Computed values

Within r2SCAN+rVV10, YbRbCl₃ (space group #194) is found to have a conduction-band effective mass of 0.51 m_e.

Within DFT (r2SCAN), ScFeRuP2 (space group I-4m2) is found to have an elastic tensor component C11 of 343 GPa, an elastic tensor component C12 of 138 GPa, an elastic tensor component C13 of 114 GPa, an elastic tensor component C33 of 327 GPa, an elastic tensor component C44 of 91.1 GPa and an elastic tensor component C66 of 142 GPa.

ScCs₂I₅ (space group #123) (+1.5% uniaxial strain along [001], other dimensions held) was studied in MS-PBEl, where its strain energy per atom equals 0.885 meV/atom and its uniaxial stress σ (positive in tension) equals 0.350 GPa.

Within r2SCAN+rVV10, C₁₃H₉FO₃ (space group #2) is found to have an E_hull of 236 meV/atom, an E_coh of 5.32 eV/atom and a calculated density of 1.53 g/cm³.